Computed values

Ge₇C [Cm] by PBEsol → mean atomic volume 19.7 Å³ per atom
NaCl-type HfC by PET-OMAD-S (machine-learned potential) → mean atomic volume 12.2 Å³ per atom
Ga₂AlP₂N [I4̄m2] by LDA → mean atomic volume 16.6 Å³ per atom
Ca₂Pd₂Cd [Immm] by r2SCAN → mean atomic volume 22.6 Å³ per atom